| compound | symmetry | method | remark | result |
|---|---|---|---|---|
| SrRu$_2$Ge$_2$ | I4/mmm | PBE | - | net magnetic moment 0.00 μB per formula unit |
| MnVCrWO$_8$ | Cmm2 | PBEsol | another spin order may be lower | total spin moment per formula unit 7.88 μB |